Within DFT (LDA), MgLi2SiS2Se2 (C2) is found to have an electron band mass of 0.25 m₀.
Within r2SCAN+rVV10, C18H22N4O6 (P-1) is found to have an electron band mass of 2.80 m₀.
Within DFT (r2SCAN), the sodium barium bismuth oxide NaBa3BiO6 (R-3c) is found to have an electron band mass of 0.63 m₀.
Mg3Te2S (Cc) was studied in DFT (r2SCAN), where its electron band mass equals 0.22 m₀.
Within r2SCAN+rVV10, Ga(HF2)F2 (C2/c) is found to have an electron band mass of 0.58 m₀.
CoGa2Se4 (I-4) was studied in DFT (r2SCAN), where its electron band mass equals 3.00 m₀.
BaTiTeO6 (P-31c) was studied in DFT (r2SCAN), where its electron band mass equals 1.20 m₀.
Within r2SCAN+rVV10, KTlSiSe3 (C2/m) is found to have an electron band mass of 0.95 m₀.
Within HSE06+D3(BJ), ordered In0.75Ga0.25S (R3m) is found to have an electron band mass of 0.19 m₀.
the lanthanum gold selenide LaAuSe2 (Pbcm) was studied in r2SCAN+rVV10, where its electron band mass equals 0.32 m₀.
Within DFT (r2SCAN), the strontium yttrium hydride SrY2H8 (Immm) is found to have an electron band mass of 1.10 m₀.
Within rev-vdW-DF2, C5N4 (R3c) (external pressure of 3 GPa) is found to have an electron band mass of 1.66 m₀.